Computed values

r2SCAN meta-GGA run on hexagonal Ba2Mg6Al3 [#189] finished: shear modulus μ = 16.4 GPa, elastic modulus = 42.1 GPa, Poisson's ratio ν = 0.28, ρ_calc = 2.61 g cm⁻³, hydrostatic bulk modulus = 32.4 GPa, universal elastic anisotropy index = 0.11
r2SCAN+U run on orthorhombic sodium manganese dioxide finished: shear modulus μ = 70.6 GPa, elastic modulus = 173 GPa, Poisson's ratio ν = 0.22, ρ_calc = 4.23 g cm⁻³, hydrostatic bulk modulus = 95.8 GPa, universal elastic anisotropy index = 0.74; vs observed: density 4.2 g/cm³ (β)